Computed values

Compound	Symmetry	Case	Functional	Remark	Result
(31$\bar{2}$)-oriented Fe$_{3}$Ir$_{8}$ surface	C2/m, No. 12	-	r2SCAN+rVV10	-	surface energy γ 2.75 J/m2
CaMg5As4	P-3m1	(10-10) surface, ending in half a plane of CaMg over Mg2As2	r2SCAN meta-GGA	-	unoccupied surface-state position below the conduction band edge 0.24 eV; mean of the two principal surface stresses (tension positive) -0.8 N/m
Y$_{3}$CuO	Cmcm, No. 63	nonmagnetic calculation	r2SCAN meta-GGA	-	bulk elastic modulus 82 GPa
BaV2O5(SeO3)	Pnma	-	GGA-PBEsol	-	formation energy from the elements -2.20 eV per atom
Ti$_{3}$SnO$_{8}$	P$\bar{4}$3m, No. 215	-	GGA-PBEsol	-	wavenumber of the lowest-lying optical phonon at the Brillouin zone centre (negative if imaginary) -199.4 1/cm
Cs2TlVSe4	I-42m	-	r2SCAN+rVV10	-	effective mass of holes in the a–b plane 9.0 m_0; m$_{h}$* (∥ c) 0.62 m_0
CsSi(P$_{2}$O$_{7}$)F	P2$_{1}$, No. 4	F vacancy defect	DD-RSH-CAM	-	trap level E$_{t}$ − E$_{v}$ (+/0) 7.32 eV; donor ionization energy (+/0) 3.06 eV; acceptor ionization energy (0/-) 7.99 eV; trap depth E$_{c}$ − E$_{t}$ (0/-) 2.40 eV
Sr3Fe2(SeO3)6	R-3c	-	r2SCAN+U	-	Sr RMS displacement per axis at 298 K 0.097 Å; Fe RMS displacement per axis at 298 K 0.085 Å; Se RMS displacement per axis at 298 K 0.092 Å; O RMS displacement per axis at 298 K 0.110 Å
CdAgBi	P6$_{3}$mc, No. 186	-	GGA-PBEsol	-	volume per atom 24.8 Å3/atom
PuCl6	R-3	-	r2SCAN+rVV10	-	energy above the ground-state hull 157 meV/atom; E$_{coh}$ 3.09 eV per atom; ρ 3.88 g/cm³; SOC-corrected formation energy -1.475 eV per atom
Rb4FeSe4	P42/nmc	-	r2SCAN+rVV10	-	magnetic moment per atom 0.44 Bohr magnetons per atom
ZnFeNpO6	P-31c	-	r2SCAN+U	-	E(next same-spin CB) − E(lowest CB) 0.00 eV; effective mass of a hole (m*$_{h}$) 6.1 m_0; hole DOS effective mass 12 m_0; effective density of states for holes at T = 300 K 1.1e+21 cm^-3; separation of the two highest valence bands in the VBM spin channel 0.00 eV
amorphous Ge44Se44Te12	-	-	r2SCAN+rVV10	a learned potential made the glass	harmonic heat capacity at 100 K 0.217 J/g·K; harmonic heat capacity at 150 K 0.256 J/g·K; harmonic heat capacity at 200 K 0.275 J/g·K; harmonic heat capacity at 250 K 0.284 J/g·K; harmonic heat capacity at 300 K 0.290 J/g·K; harmonic heat capacity at 400 K 0.296 J/g·K
Mg$_{2}$MnSc$_{3}$S$_{8}$	C2/m, No. 12	-	r2SCAN shifted to the HSE06 gap	-	real part of the refractive index at 589 nm with the electric field 5° off the a axis 2.09; index of refraction along b at a wavelength of 589 nm 2.27; refractive index approximately perpendicular to (001) at a wavelength of 589 nm 2.47
Nb$_{3}$Pd	Pm$\bar{3}$n, No. 223	-	PBEsol+DMFT	-	largest persistent d-electron local moment in the paramagnet 0.160 μ_B; largest instantaneous d-electron local moment 1.756 μ_B; mass enhancement m*/m 1.153
Sn(IO$_{3}$)$_{4}$	P$\bar{1}$, No. 2	Sn self-interstitial, reservoirs: phases into which the host would decompose	r2SCAN+rVV10 with HSE06 band edges	further charges may be stable	formation energy (charge +4, Fermi level at VBM) -2.69 eV; formation energy (charge +1, Fermi level at VBM) 4.19 eV; formation energy (charge 0, Fermi level at VBM) 5.51 eV